Compound, Space group, Method, Remark, Magnetic moment [μB/formula unit]
ZnSi3SbAs, P-3m1, r²SCAN+rVV10, -, 0.00
Rh5NiMg2Si2, P4/mbm, PBEsol, -, 1.22
Fe2(SeO4)3, P21/c, r²SCAN+U, -, 0.00
Ta2B, I4/mcm, r2SCAN, -, 0.00
Rh5Co3, P4/mmm, LDA, -, 4.51
MoIn6O12, R-3, r2SCAN, -, 0.00
In20Bi11SbSe48, F222, HSEsol, -, 0.00
Pb2CoI6, C2/m, LDA, another spin order may be lower, 2.60
AcPSe3, P2_1/m, r²SCANh, -, 0.00
GdSn3, Pm-3m, PBE, -, 0.00
ScInSe2, R-3m, r²SCAN+rVV10, -, 0.00
TiAg5S4, P4/mmm, r²SCAN+rVV10, -, 0.00
Y2Br3, C2/m, vdW-DF3-opt2, -, 0.00
NiGdC2, Amm2, r2SCAN, -, 0.00
OsMoKO6, P-31m, r2SCAN, doubtful; another spin order may be lower, 0.79
Cu2CaO3, Pmmn, r2SCAN, -, 0.00
TiHCl, R-3m, r2SCAN, -, 0.00
Zr2Sc3KCs2S10, Cm, r²SCAN+rVV10, -, 0.00
Ta6Pt8Be15, Fm-3m, r2SCAN, -, 0.00
VAl2CuN4, I-42m, r2SCAN, -, 0.00
Be2RhNi, Fm-3m, r2SCAN, -, 0.00
ZrCuKS3, Cmcm, r²SCAN+rVV10, -, 0.00
VTiO4, Pmmm, HSE06, another spin order may be lower, 1.00
Mn5Ge, Cmmm, optB86b-vdW+SOC, -, 3.09